DFT results

Formula; Space group; Functional; Result
ScRhPtSn; I-4m2, tetragonal; PBEsol; "volume of the conventional unit cell 132.3 Å³; number of formula units Z 2"
Sc2GaN3; P-3m1, trigonal; PBE; "volume of the conventional unit cell 65.65 Å³; number of atoms in the cell 6"
Ac2Pt2O7; Fd-3m; r2SCAN; "unit cell volume 1242 Å³; number of atoms in the cell 88; volume per atom 14.11 Å³"
Y2Os2Al; C2/c, monoclinic; r2SCAN; cell volume (Z = 4) 414.4 Å³
Ta5W; Cmmm, orthorhombic; r2SCAN; "conventional cell volume 211.7 Å³; number of atoms in the cell 12"
cubic RbCdF3; Pm-3m; r2SCAN; unit cell volume (5 atoms) 86.05 Å³
HfZrCN; P4/mmm, tetragonal; PBE; "unit cell volume 49.38 Å³; number of formula units Z 1"
Nb2TaCN2; P3m1, trigonal; PBEsol; conventional cell volume (6 atoms) 65.01 Å³
NiIn2O4; P4122, tetragonal; r2SCANh; "volume of the unit cell 344.1 Å³; number of atoms in the cell 28"
CuMoTe2S6; P1; r2SCAN+rVV10; unit cell volume (Z = 8) 1910 Å³
In2GaSeS3; P3m1, trigonal; PBE+D3(BJ); "unit cell volume 172.6 Å³; number of formula units Z 1; volume per atom 24.65 Å³"
MoOF3; Cmcm, orthorhombic; r2SCAN; cell volume V (20 atoms) 255.6 Å³
Bi2AsS2; C2/m; MACE-MPA-0 (machine-learned potential); "unit cell volume 537.2 Å³; number of atoms in the cell 20; volume per atom 26.86 Å³"
Ru2PtCoAl2; P4mm, tetragonal; PET-OMat-S (machine-learned potential); "conventional cell volume 81.07 Å³; number of atoms in the cell 6"
CdSnZnO3; Pmm2, orthorhombic; PBEsol; "unit-cell volume (12 atoms) 204.3 Å³; volume per atom 17.03 Å³"
Na2InI3; Immm, orthorhombic; r2SCAN+SOC; unit-cell volume (Z = 2) 445.5 Å³